First-principles data

| Compound | Space group | Theory | Resistivity times mean free path along worst axis [×10⁻¹⁶ Ω m²] |
|---|---|---|---|
| V2Pd6Cu | Fmmm | r2SCAN meta-GGA | 23.3 |
| Ca2IrGa | R3m | r2SCAN+rVV10 | 18.0 |
| ordered LaSb0.8As0.2 | I4/mmm | r2SCAN+rVV10 | 276 |
| La3MgIr | P-1 | r2SCAN meta-GGA | 34.7 |